First-principles data

We ran DFT (PBEsol) on wurtzite boron monophosphide and found that its unit cell volume is 46.18 Å³, its number of formula units Z is 2 and its volume per atom is 11.55 Å³.

When Mn1 Se4 Sn1 [C2/m] is calculated with r2SCAN+rVV10, the unit cell volume is 285.2 Å³ and the number of atoms in the cell is 12.

When Hf4 O20 S1 Te3 [Pm] is calculated with DFT (PBE), the unit-cell volume is 499.2 Å³ and the number of atoms in the cell is 28.

When Bi2 Ge3 Te6 [R-3m] is calculated with r2SCAN+D4, the unit cell volume (hexagonal axes, Z = 3) is 1002 Å³.

When Au1 Mn1 Zr6 [Cmmm] is calculated with vdW-DF3-opt2, the unit cell volume is 320.3 Å³ and the number of formula units Z is 2.

We ran DFT (r2SCAN) on Ca2 O5 Te1 [Pnma] and found that its cell volume V (32 atoms) is 412.2 Å³.

When Ac2 I1 N1 Se1 [C2/m] is calculated with r2SCAN+D3(BJ), the cell volume V (20 atoms) is 627.6 Å³ and the volume per atom is 31.38 Å³.

When Cu2 F1 P1 S4 Sn1 [P4/nmm] is calculated with r2SCAN+rVV10, the volume of the unit cell is 347.2 Å³ and the number of formula units Z is 2.

We ran DFT (PBEsol) on As8 Co3 Fe1 Rh4 [Cm] and found that its cell volume (Z = 2) is 452.8 Å³ and its volume per atom is 14.15 Å³.

We ran rev-vdW-DF2 on Cd4ZnTe5 [I-4m2] and found that its volume of the unit cell (20 atoms) is 694.0 Å³.

When Cl2 Cu1 In1 [I-4m2] is calculated with DFT (r2SCAN), the unit cell volume is 187.5 Å³ and the number of formula units Z is 2.

When SiC (carborundum) [Imm2] is calculated with r2SCAN+rVV10, the unit cell volume (Z = 4) is 89.93 Å³.